DFT results

formula & space group & case & theory & remark & result \\
\hline
cubic C(110)/triclinic In4Sn3O12(001) interface & - & - & r2SCAN+rVV10 with HSE06 band edges & - & valence offset (film less substrate) 1.33 eV; conduction offset (film less substrate) 3.85 eV \\
chalcopyrite CdSnAs2 & - & Sn 3d core level, reference: white tin, in space group 141 & DFT-r2SCAN & - & binding energy from the Fermi level 485.48 eV; binding energy shift 0.58 eV; initial state part of the shift 0.16 eV; screening part of the shift 0.42 eV \\
MgNi2Cl6 & C2/m & - & rVV10 & - & lowest optical phonon at the zone centre (negative if imaginary) 83.78 cm⁻¹ \\
non-crystalline SiLaOx (Si:La = 73:27) & - & - & r2SCAN+rVV10 & a learned potential made the glass & Cahill-Pohl minimum thermal conductivity at 300 K 0.89 W/(m K); Cahill-Pohl minimum thermal conductivity at high temperature 0.98 W/(m K); longitudinal speed of sound 4.91 km/s; transverse speed of sound 2.75 km/s \\